DFT results

According to r2SCAN+U+rVV10, KFeH4P4O14 [P-1] has a bulk over shear modulus of 1.61, a longitudinal sound speed of 5.22 km/s, a transverse sound speed of 3.04 km/s, a mean sound speed of 3.37 km/s, a Debye temperature of 449 K and a minimum lattice thermal conductivity of 1.3 W/(m K).

According to r2SCAN, BaPd4O8 [R-3m] has a bulk over shear modulus of 2.47, a longitudinal sound speed of 4.81 km/s, a transverse sound speed of 2.47 km/s, a mean sound speed of 2.77 km/s, a Debye temperature of 325 K and a minimum lattice thermal conductivity of 0.84 W/(m K).

According to r2SCAN, orthorhombic magnesium manganese nitride (Mg2MnN3) [Cmc21] has a bulk over shear modulus of 2.72, a longitudinal sound speed of 6.99 km/s, a transverse sound speed of 3.47 km/s, a mean sound speed of 3.90 km/s, a Debye temperature of 511 K and a minimum lattice thermal conductivity of 1.5 W/(m K).

According to r2SCAN, tetragonal CuIn2PS2 [I-4m2] has a bulk over shear modulus of 2.47, a longitudinal sound speed of 4.81 km/s, a transverse sound speed of 2.46 km/s, a mean sound speed of 2.76 km/s, a Debye temperature of 290 K and a minimum lattice thermal conductivity of 0.68 W/(m K).

According to r2SCAN, tetragonal titanium gallium silicide (Ti4GaSi7) [I-4m2] (remark: metallic, and in good metals electrons carry most of the heat) has a bulk over shear modulus of 1.18, a longitudinal sound speed of 8.10 km/s, a transverse sound speed of 5.11 km/s, a mean sound speed of 5.62 km/s, a Debye temperature of 689 K and a minimum lattice thermal conductivity of 1.7 W/(m K).

According to r2SCAN, Ba2Nb2O7 [C2/m] has a bulk over shear modulus of 3.39, a longitudinal sound speed of 4.11 km/s, a transverse sound speed of 1.89 km/s, a mean sound speed of 2.13 km/s, a Debye temperature of 232 K and a minimum lattice thermal conductivity of 0.59 W/(m K).

According to r2SCAN, monoclinic calcium indium fluoride (CaInF5) [C2/c] has a bulk over shear modulus of 2.65, a longitudinal sound speed of 5.44 km/s, a transverse sound speed of 2.73 km/s, a mean sound speed of 3.06 km/s, a Debye temperature of 360 K and a minimum lattice thermal conductivity of 0.95 W/(m K).

At the r2SCAN level, Ta2Co2Al [P4/mbm] (remark: metallic, and in good metals electrons carry most of the heat) shows a bulk over shear modulus of 2.01, a longitudinal sound speed of 5.33 km/s, a transverse sound speed of 2.91 km/s, a mean sound speed of 3.25 km/s, a Debye temperature of 398 K and a minimum lattice thermal conductivity of 1.0 W/(m K).

At the r2SCAN+rVV10 level, Y6C2N [C2/m] (remark: metallic, and in good metals electrons carry most of the heat) shows a bulk over shear modulus of 2.01, a longitudinal sound speed of 5.00 km/s, a transverse sound speed of 2.74 km/s, a mean sound speed of 3.05 km/s, a Debye temperature of 323 K and a minimum lattice thermal conductivity of 0.74 W/(m K).

According to r2SCAN, Ag3CrS4 [I-42m] (remark: metallic, and in good metals electrons carry most of the heat) has a bulk over shear modulus of 6.29, a longitudinal sound speed of 3.97 km/s, a transverse sound speed of 1.44 km/s, a mean sound speed of 1.63 km/s, a Debye temperature of 174 K and a minimum lattice thermal conductivity of 0.49 W/(m K).

According to r2SCAN+rVV10, orthorhombic KBi(C2O4)2·5H2O [Fdd2] has a bulk over shear modulus of 3.93, a longitudinal sound speed of 4.29 km/s, a transverse sound speed of 1.87 km/s, a mean sound speed of 2.11 km/s, a Debye temperature of 289 K and a minimum lattice thermal conductivity of 0.95 W/(m K).

At the r2SCAN level, orthorhombic Sr-Ag compound Sr4Ag [Fdd2] (remark: metallic, and in good metals electrons carry most of the heat) shows a bulk over shear modulus of 2.34, a longitudinal sound speed of 2.75 km/s, a transverse sound speed of 1.43 km/s, a mean sound speed of 1.60 km/s, a Debye temperature of 130 K and a minimum lattice thermal conductivity of 0.23 W/(m K).